First-principles data

Task: estimate the MACE-MPA-0 (machine-learned potential) result for BiP (space group P2<sub>1</sub>/m) (under an applied pressure of 0.5 GPa) (remark: doubtful).
Answer: enthalpy relative to the C2/m phase -43.73 meV/atom